Formula & Symmetry & Case & Method & Result \\
\hline
Co2PdGeSi2 & P4/mmm, #123 & at a pressure of 6 GPa & r2SCAN meta-GGA & electronic DOS in a window of about ±0.2 eV centered on the Fermi energy 0.356 states/eV per atom; spin polarization ratio near the Fermi energy -11.43 %; maximum local spin moment 0.738 μB \\
InGaAl2O6 & R-3, #148 & uniaxial strain ε = +0.5% along [0001] & r2SCAN meta-GGA & minimum optical phonon frequency ω_min at the Γ point (imaginary modes negative) 123.7 cm-1; average κL at 300 K 9.296 W/(m K); κ_lat ⊥ c at 300 K 10.24 W/(m K); lattice thermal conductivity κL along c at 300 K 7.415 W/(m K); orientation-averaged phonon thermal conductivity at 300 K for isotopically pure material 9.314 W/(m K) \\